Calculated properties

r2SCAN run on monoclinic K4UO2(CO3)3 (C2/c) finished: K 3p orbital occupancy per atom = 6.0, normalized first moment of the occupied K 3p projected density of states about the VBM = -11.17 eV, U 6d orbital occupancy per atom = 1.7, normalized first moment of the occupied U 6d projected density of states about the VBM = -3.51 eV, U 5f orbital occupancy per atom = 2.5, normalized first moment of the occupied U 5f projected density of states about the VBM = -1.68 eV
r2SCAN run on orthorhombic SrGeO2S (Cmcm) finished: S 3p orbital occupancy per atom = 5.0, normalized first moment of the occupied S 3p projected density of states about the VBM = -1.17 eV
r2SCAN run on Zn3(BO3)(PO4) (Cm) finished: O 2p orbital occupancy per atom = 5.2, normalized first moment of the occupied O 2p projected density of states about the VBM = -3.26 eV
r2SCAN run on tetragonal Ni2Rh2AsP (P4mm) finished: Ni 3d orbital occupancy per atom = 8.9, mean energy of the filled nickel 3d states measured from the Fermi level = -2.52 eV, Rh 4d orbital occupancy per atom = 8.3, mean energy of the filled rhodium 4d states measured from the Fermi level = -2.88 eV, As 4s orbital occupancy per atom = 1.6, mean energy of the filled arsenic 4s states measured from the Fermi level = -13.06 eV
r²SCAN+rVV10 run on cubic Rb6OSI2 (Fm-3m) finished: I 5p orbital occupancy per atom = 5.7, normalized first moment of the occupied I 5p projected density of states about the VBM = -3.32 eV
r²SCAN+rVV10 run on monoclinic KLiNbBr6 (C2/c) finished: K 3p orbital occupancy per atom = 6.0, normalized first moment of the occupied K 3p projected density of states about the VBM = -13.63 eV, Nb 4d orbital occupancy per atom = 3.6, Br 4p orbital occupancy per atom = 5.4, normalized first moment of the occupied Br 4p projected density of states about the VBM = -3.15 eV
r2SCAN run on trigonal TiTaAlC (P-3m1) finished: C 2p orbital occupancy per atom = 3.3, mean energy of the filled carbon 2p states measured from the Fermi level = -4.24 eV
r2SCAN run on triclinic Y3CoIn (P-1) finished: Y 4d orbital occupancy per atom = 2.0, mean energy of the filled yttrium 4d states measured from the Fermi level = -1.52 eV, Co 3d orbital occupancy per atom = 7.9, mean energy of the filled cobalt 3d states measured from the Fermi level = -2.05 eV, In 5s orbital occupancy per atom = 1.2, mean energy of the filled indium 5s states measured from the Fermi level = -5.62 eV
r²SCAN+rVV10 run on hexagonal Ba2CuAgP2 (P-6m2) finished: P 3p orbital occupancy per atom = 4.7, mean energy of the filled phosphorus 3p states measured from the Fermi level = -2.72 eV
r2SCAN run on orthorhombic La3Co2Ge2 (Immm) finished: La 5d orbital occupancy per atom = 2.2, mean energy of the filled lanthanum 5d states measured from the Fermi level = -1.93 eV, La 4f orbital occupancy per atom = 0.2, mean energy of the filled lanthanum 4f states measured from the Fermi level = -1.38 eV, Co 3d orbital occupancy per atom = 7.8, mean energy of the filled cobalt 3d states measured from the Fermi level = -2.04 eV
r2SCAN run on tetragonal Hf2TaRu5B2 (P4/mbm) finished: Hf 5d orbital occupancy per atom = 2.8, mean energy of the filled hafnium 5d states measured from the Fermi level = -2.63 eV, Ta 5d orbital occupancy per atom = 3.7, mean energy of the filled tantalum 5d states measured from the Fermi level = -2.93 eV, Ru 4d orbital occupancy per atom = 7.3, mean energy of the filled ruthenium 4d states measured from the Fermi level = -2.70 eV
r2SCAN run on rhombohedral La2TeF4 (R-3m) finished: La 5d orbital occupancy per atom = 1.2, normalized first moment of the occupied La 5d projected density of states about the VBM = -4.84 eV, La 4f orbital occupancy per atom = 0.2, normalized first moment of the occupied La 4f projected density of states about the VBM = -4.14 eV, Te 5s orbital occupancy per atom = 1.7, normalized first moment of the occupied Te 5s projected density of states about the VBM = -9.99 eV
r2SCAN run on tetragonal NbPd9Sb2 (P4/mmm) finished: Nb 4d orbital occupancy per atom = 3.9, mean energy of the filled niobium 4d states measured from the Fermi level = -3.54 eV, Pd 4d orbital occupancy per atom = 9.3, mean energy of the filled palladium 4d states measured from the Fermi level = -3.27 eV, Sb 5s orbital occupancy per atom = 1.6, mean energy of the filled antimony 5s states measured from the Fermi level = -10.13 eV
r2SCAN run on trigonal Ca2Pd6Ge (P-3m1) finished: Pd 4d orbital occupancy per atom = 9.5, mean energy of the filled palladium 4d states measured from the Fermi level = -2.73 eV, Ge 4s orbital occupancy per atom = 1.5, mean energy of the filled germanium 4s states measured from the Fermi level = -9.36 eV, Ge 4p orbital occupancy per atom = 2.7, mean energy of the filled germanium 4p states measured from the Fermi level = -4.20 eV
r2SCAN run on orthorhombic Ba2AgGe2Si (Fmmm) finished: Ge 4p orbital occupancy per atom = 3.4, mean energy of the filled germanium 4p states measured from the Fermi level = -2.60 eV, Si 3p orbital occupancy per atom = 3.4, mean energy of the filled silicon 3p states measured from the Fermi level = -2.73 eV
r2SCAN run on orthorhombic Sc8GaAl2 (Immm) finished: Al 3p orbital occupancy per atom = 2.8, mean energy of the filled aluminum 3p states measured from the Fermi level = -1.92 eV